First-principles data

With Boltzmann equation in r²SCAN+U, with Mg's mass set to 87.6, we obtain for Ba2MgCoV2F14 (space group C2/c) (temperature: 300, mass of: Mg, mass: 87.6) (remark: without scattering by spins) an average lattice thermal conductivity at 300 K (BTE, r2SCAN+U) with the atomic mass of one element changed of 0.98 W/(m K), a maximum directional κ_lat at T = 300 K from the phonon BTE with r²SCAN+U force constants and an artificial mass for one element of 1.15 W/(m K), a κ_lat along the lowest-conductivity axis (T = 300 K, BTE, r²SCAN+U, mass of one atomic species changed) of 0.73 W/(m K), a max/min anisotropy of κ_lat at 300 K from the r2SCAN+U phonon BTE with mass substitution on one element of 1.59, a directionally averaged lattice thermal conductivity of the isotopically pure crystal at 300 K from the Boltzmann transport equation using r²SCAN+U, with an altered atomic mass for one element of 0.98 W/(m K) and an a-axis lattice thermal conductivity at 300 K (BTE, r2SCAN+U, atomic mass of one element modified) of 0.73 W/(m K).